Within r2SCAN, CrSiZr (Pnma, #62) is found to have a bulk modulus B0 of 126 GPa.

InGaAsP (P1) was studied in HSE06, where its bulk modulus B0 equals 65 GPa.

CuSn2GaO4 (C2/m) was studied in PBEsol, where its bulk modulus B0 equals 70 GPa.

Within r2SCAN, HfRhZnZr (P4mm, #99) is found to have a bulk modulus B0 of 144 GPa.

Ag3Ca2O6Ru (C2/m, #12) was studied in r2SCAN, where its bulk modulus B0 equals 103 GPa.

Within r2SCAN, Ge2Mo (P6222, #180) is found to have a bulk modulus B0 of 177 GPa.